Crystal & Space group & System & Method & Drift mobility at 300 K (a) [cm²/(V s)] & Drift mobility at 300 K (c) [cm²/(V s)] \\
\hline
hexagonal diamond silicon & P6$_3$/mmc, hexagonal & holes in the valence band & PBEsol on HSE06 bands + spin-orbit coupling & 1500 & 990 \\